| compound | symmetry | theory | result |
|---|---|---|---|
| YPd2Zn4 | P42/mnm | r2SCAN | electric field gradient V_zz at Y -4.53 ×10²¹ V/m²; yttrium electric field gradient (EFG) asymmetry parameter 0.34; electric field gradient V_zz at Pd 12.9 ×10²¹ V/m²; palladium electric field gradient (EFG) asymmetry parameter 0.01; magnitude of C_Q(Pd) 206 MHz; highest ν_NQR(Pd) 61.8 MHz |
| Ta2Mn5AlB2 | #127 | r2SCAN | ⟨V_Bader⟩(Ta) 13.7 Å^3; ⟨V_Bader⟩(Mn) 12.2 Å^3; ⟨V_Bader⟩(Al) 9.4 Å^3; ⟨V_Bader⟩(B) 9.4 Å^3 |